Crystal & Space group & Theory & Bulk-to-shear modulus ratio & vl [km s⁻¹] & Sound velocity vT (shear mode) [km s⁻¹] & vm [km s⁻¹] & Debye temperature [K] & Amorphous limit of the lattice thermal conductivity [W/(m K)] \\
\hline
Tl2P2S6 & Immm & r2SCAN & 1.73 & 2.56 & 1.46 & 1.62 & 164 & 0.35 \\